DFT results

SevenNet-l3i5 (machine-learned potential) gives fcc Fe (Fm-3m) (remark: not the ground state) a cell volume of 42.63 Å³ and a number of atoms in the cell of 4.
rigid-ion Morse (force field) gives O2 Ti1 (P6_222) a cell volume of 172.7 Å³ and a number of atoms in the cell of 9.
DFT-PBEsol gives Ba2 Bi1 O1 P1 Zn2 (P1) (remark: doubtful: it relaxed to a cell whose proportions differ from the given one's by over 8%) a cell volume (Z = 1) of 165.0 Å³.
DFT-r2SCAN gives Au1 O8 P2 Sr2 (C2/m) a cell volume of 387.9 Å³, a number of atoms in the cell of 26 and a volume per atom of 14.92 Å³.
SG4 predicts that Ca6 O1 Si2 (Fm-3m) has a cell volume of 853.1 Å³ and a number of formula units Z of 4.
DFT-r2SCAN gives Co1 Fe5 Pt4 (Pmmm) a cell volume (Z = 1) of 135.0 Å³.
r2SCAN+rVV10 predicts that S2 Si1 Sr2 Te2 (P2_1/m) has a cell volume of 395.6 Å³ and a number of atoms in the cell of 14.
DFT-r2SCAN gives KSr2VO5 (I4/mcm) a cell volume (Z = 4) of 556.9 Å³ and a volume per atom of 15.47 Å³.
PET-OMat-S (machine-learned potential) gives Hg2 Mg1 Te5 Zn2 (C222_1) a cell volume of 1335 Å³ and a number of formula units Z of 4.
BLYP predicts that Ag1 Al1 Pt1 Ru1 (F-43m) has a cell volume (16 atoms) of 257.1 Å³.
rSCAN predicts that chalcopyrite AgGaSe2 has a cell volume (16 atoms) of 397.5 Å³ and a volume per atom of 24.84 Å³.
DFT-r2SCAN predicts that Cd1 Hg3 Mg1 Se5 (Imm2) has a cell volume of 575.8 Å³ and a number of formula units Z of 2.